Calculated properties

1. trigonal Zn2SeTe (P3m1): WC cell volume V 100.7 Å³, number of formula units Z 1
2. monoclinic SnSi3 (P21/m): GFN1-xTB (tight binding) cell volume 384.5 Å³, number of formula units Z 4
3. tetragonal ordered Cs0.5Rb0.5PbI3 (P4/mmm): PET-MAD-S 1.6 (machine-learned potential) unit-cell volume (10 atoms) 508.7 Å³
4. GaYN2 (P-4m2): r2SCAN unit-cell volume (4 atoms) 58.46 Å³
5. VO2F (P1): r2SCANh unit cell volume 275.8 Å³, number of atoms in the cell 24
6. tetragonal PdRhLaSbAs (P4/nmm): r2SCAN unit-cell volume 207.1 Å³, number of atoms in the cell 10, volume per atom 20.71 Å³
7. tetragonal AlBe2CuTe4 (P-42m): r2SCAN+rVV10 conventional cell volume (Z = 1) 197.6 Å³
8. C15 Bi2K: r2SCAN cell volume V (24 atoms) 863.8 Å³
9. La2Ru3Pd4 (Fmmm): r2SCAN volume of the unit cell (Z = 4) 660.1 Å³
10. cubic Cs2SiF6 (Fm-3m): LDA cell volume V (Z = 4) 591.1 Å³
11. triclinic TiSi2O5 (P1): r2SCAN+U volume of the unit cell (Z = 8) 910.7 Å³
12. hexagonal Ir2B3 (P63/mmc): PET-OMat-S (machine-learned potential) cell volume 101.3 Å³, number of formula units Z 2, volume per atom 10.13 Å³
13. orthorhombic ZrLi2Rb2Te4 (C222): PET-MAD-S 1.6+D3(BJ) (machine-learned potential) volume of the conventional unit cell (Z = 2) 618.6 Å³
14. Cs2GeTe3 (C2/m): r2SCAN unit cell volume 1177 Å³, number of formula units Z 4
15. tetragonal Pt3Sc4Ba2Sb4S2 (P-4m2): r2SCAN volume of the conventional unit cell 375.3 Å³, number of formula units Z 1
16. Sr2NiO3F (P4/nmm): r2SCAN conventional cell volume 186.0 Å³, number of formula units Z 2
17. orthorhombic GaAuSSe (I212121): SevenNet-0 (machine-learned potential) (remark: doubtful: it relaxed to a cell whose proportions differ from the given one's by over 8%) conventional cell volume 371.5 Å³, number of atoms in the cell 16
18. tetragonal KF5 (I41/amd): PET-MAD-S 1.6 (machine-learned potential) (remark: doubtful: it relaxed to a cell whose proportions differ from the given one's by over 8%) cell volume (24 atoms) 387.5 Å³
19. rhombohedral Hf2CAs (R-3m): LDA unit-cell volume (hexagonal axes) 182.0 Å³, number of atoms in the cell 12, volume per atom 15.17 Å³
20. rhombohedral Hf3Ge3N8 (R-3m): PBEsol volume of the unit cell (hexagonal axes) 487.3 Å³, number of formula units Z 3
21. orthorhombic Lu2SSe2 (Immm): r2SCAN unit cell volume 260.2 Å³, number of atoms in the cell 10
22. Ga4BSb5 (I-4): vdW-DF3-opt1 unit cell volume (20 atoms) 521.8 Å³
23. orthorhombic CaBaAsI (Pmm2): PBE cell volume V (Z = 1) 194.8 Å³
24. tetragonal BeCoLaSi2 (I-4m2): r2SCAN cell volume V (10 atoms) 161.4 Å³